Calculated properties

Ag4SnSe5, slab cut parallel to the (001) plane, about 8 Å thick
functional: r2SCAN
work function Φ: 4.9 eV

hollandite KV4O8, (0 0 1)-oriented surface, terminated by KV4O8 over KV4O8
functional: r2SCAN
work function Φ: 4.4 eV

Ag2SnTe3 (space group Imm2), (1 0 1)-oriented surface, terminated by 2 Ag over Sn
functional: r2SCAN+rVV10
work function Φ: 4.7 eV

Ti3TaC4 (space group Pm-3m), (2 1 0)-oriented surface, terminated by Ti2C2 over TiTaC2
functional: r2SCAN
work function Φ: 3.8 eV